DFT results

B8P6SbAs (Amm2), uniaxial strain ε = -2.4% along [001] by HSE → a 6.591 Å, b-axis lattice constant 6.590 Å, c lattice constant 9.041 Å, crystal density 3.966 g cm⁻³, nearest-neighbor distance averaged over all atoms 1.963 Å, minimum first-shell distance around Sb 2.172 Å
a-Si33.1Mg8.8O24.4N33.7 by r²SCAN+rVV10 (remark: a learned potential made the glass) → mass per unit volume 2.876 g cm⁻³, modulus of elasticity in tension 176.774 GPa, mean number of nearest neighbours around a cation 4.155, average distance between bonded atoms 1.802 Å, formation energy per atom -1.827 eV atom⁻¹
Ca4N2S(1 3 0) surface (Cmcm), terminated by CaS over 2 Ca, from the bulk band edges by HSE → surface electron affinity χ 1.67 eV
ZnYCsTe3 (Cmcm) by r²SCAN → shear modulus of elasticity 12 GPa, modulus of elasticity in tension 31 GPa